{"formula": "AsCoTa", "sg": "Pnma", "xc": "r2SCAN", "mean Bader charge (Ta) [e]": 1.20, "mean Bader charge (Co) [e]": -0.18, "mean Bader charge (As) [e]": -1.02}
{"formula": "ZrMo2O8", "sg": "C2", "xc": "r²SCAN+rVV10", "density [g/cm³]": 4.86, "energy above competing phases [meV/atom]": 81, "cohesive energy [eV/atom]": 6.19, "measured": "ZrMo2O8 (phase not stated): density 3.9 g/cm³"}
{"formula": "amorphous HfAl2O5", "case": "interstitial C, mean over sites", "xc": "HSE06", "remark": "this method missed its lab check; a learned potential made the glass; only 1 of 6 sites gave a value", "vertical level above valence band (charge +4 to +3) [eV]": 4.85, "vertical level below conduction band (charge +4 to +3) [eV]": 0.69, "vertical level above valence band (charge -2 to -3) [eV]": 6.52, "vertical level below conduction band (charge -2 to -3) [eV]": -1.01}
{"formula": "Al4Ni9Si12", "sg": "F-43m", "xc": "r2SCAN", "volume [Å³ per atom]": 12.9}
{"formula": "Heusler Co2ScSn", "xc": "PBEsol", "net magnetic moment [μB per atom]": 0.26, "measured": "saturation moment per atom 0.255 μB (at 4.2 or 5 K)"}
{"formula": "Ag2Fe5NaS9", "sg": "P21", "xc": "r2SCAN", "density [g/cm³]": 3.62, "energy above competing phases [meV/atom]": 33, "cohesive energy [eV/atom]": 3.89}
{"formula": "Pd2Te6Ti", "sg": "C2/m", "xc": "r²SCAN+rVV10", "absorption of a small sphere in water (400 to 700 nm) [μm²/μm³]": 15, "absorption of a small sphere in water (700 to 1350 nm) [μm²/μm³]": 5.1}
{"formula": "AsBiNi4Sb2Zr3", "sg": "I222", "xc": "PBEsol", "mean electron effective mass [electron masses]": 0.44}